Simulation summary

At the r2SCAN meta-GGA level, monoclinic Sc6HfZr [Pm] (1 + 1 superlattice) shows a mean nearest-neighbour (NN) distance of zirconium for a coordination number of 12 of 3.230 angstrom and a mean nearest-neighbour (NN) distance of hafnium for a coordination number of 12 of 3.217 angstrom.